In2C3P6 (Cmmm, no. 65) by PBEsol (remark: doubtful: it relaxed to a cell whose proportions differ from the given one's by over 8%) => theoretical band-gap energy 0.00 eV
monoclinic HfZrO4(10-2) [ferroelectric hafnia (210)]/Nb2O5(100) interface by r²SCAN+rVV10 => work of separation (WoS) 1.92 J/m2, d_min (film–substrate) 1.98 angstrom, interface dipole -0.69 eV
B2PAs (I-42d, no. 122), uniaxially strained by +1.6% along [001] by PBEsol+D3(BJ) => theoretical minimum direct energy gap 1.521 eV
Zr3TiN4 (I4/mmm), (100) surface, 9.0 Å film by r²SCAN+SOC => workfunction 2.04 eV
ZrMo2O8 (C2/m) by HSE06 => theoretical minimum direct band gap 4.44 eV, theoretical Eg (with SOC) 4.29 eV
SrCa5O6 (C2/m, no. 12), O_i by r²SCAN with HSE06 band edges => charge-state transition level (-2/0) referenced to the VBM 3.23 eV, charge-state transition level (-2/0) under the CBM 1.96 eV
Y3NiSi3 (C2/m) by r²SCAN => bulk modulus B 99 GPa
VMnRh4Ga2 (P4/mmm, no. 123) by r²SCAN => imaginary part of the dielectric constant due to interband transitions at 0.5 eV 43, imaginary part of the dielectric constant due to interband transitions at 0.75 eV 31, imaginary part of the dielectric constant due to interband transitions at 1 eV 31, imaginary part of the dielectric constant due to interband transitions at 1.25 eV 32, imaginary part of the dielectric constant due to interband transitions at 1.5 eV 26, imaginary part of the dielectric constant due to interband transitions at 2 eV 25